DFT results

PBEsol predicts that Ga (Cmcm, orthorhombic) has a unit cell volume (4 atoms) of 71.57 Å³. rev-vdW-DF2 gives Ru2AlP (P4/mmm, tetragonal) a unit cell volume (Z = 1) of 51.54 Å³. r²SCAN predicts that NiCr5S8 (P2/m, monoclinic) has a unit cell volume (14 atoms) of 233.2 Å³ and a volume per atom of 16.66 Å³. r²SCAN predicts that Zr4Tc3Pt (Im-3m, cubic) has a unit cell volume of 284.5 Å³ and a number of formula units Z of 2. r2SCANh predicts that AgScIn7Al7O24 (P3m1, trigonal) has a unit cell volume (40 atoms) of 438.0 Å³ and a volume per atom of 10.95 Å³. r²SCAN predicts that La3Ir7Pd2 (R-3m, rhombohedral) has a unit cell volume (hexagonal axes, Z = 3) of 666.7 Å³. PBE predicts that Sb3AlGa2P2As4 (Cm, monoclinic) has a unit cell volume of 600.4 Å³, a number of atoms in the cell of 24 and a volume per atom of 25.02 Å³. optPBE-vdW gives KAuC2 (P4/mmm, tetragonal) a unit cell volume (4 atoms) of 95.37 Å³. r²SCAN predicts that Mn12P5 (I4/m) has a unit cell volume (Z = 2) of 418.2 Å³ and a volume per atom of 12.30 Å³. HSE06 predicts that RbSc3Ta2W2O16 (C2/c) has a unit cell volume of 1215 Å³, a number of atoms in the cell of 96 and a volume per atom of 12.66 Å³. PBE gives BaGeB2O6 (P1, triclinic) a unit cell volume of 117.6 Å³ and a number of formula units Z of 1. PBE+D3(BJ) gives HfPtSSe3 (P3m1, trigonal) a unit cell volume of 131.9 Å³, a number of atoms in the cell of 6 and a volume per atom of 21.99 Å³.